Simulation summary

According to r2SCAN+rVV10, RbSb$_{2}$S$_{4}$ [P$\bar{1}$] has a formation energy of -0.63 eV per atom.
According to r2SCAN meta-GGA, Au$_{3}$Si [Pmmn] has a formation energy of 0.04 eV per atom.
According to HSE06 hybrid DFT, Zn$_{2}$Mo$_{3}$O$_{8}$ [P6$_{3}$mc] (remark: doubtful: it includes the strain energy of another functional's geometry) has a formation energy of -1.78 eV per atom.
At the r2SCAN+rVV10 level, B$_{5}$As$_{3}$S$_{3}$ [Cc] shows a formation energy of -0.24 eV per atom.
According to r2SCAN+rVV10, CsK$_{2}$Hg$_{2}$Br$_{7}$ [I4/mmm] has a formation energy of -1.26 eV per atom.
At the r2SCAN meta-GGA level, SrGa$_{3}$Ge [I4mm] shows a formation energy of -0.41 eV per atom.
At the r2SCAN meta-GGA level, C$_{6}$Br$_{4}$F$_{8}$N$_{2}$O$_{6}$ [P$\bar{1}$] (remark: doubtful: it includes the strain energy of another functional's geometry) shows a formation energy of -0.77 eV per atom.
At the r2SCAN meta-GGA level, Nb5Pd4Si4 [I4/m] shows a formation energy of -0.67 eV per atom.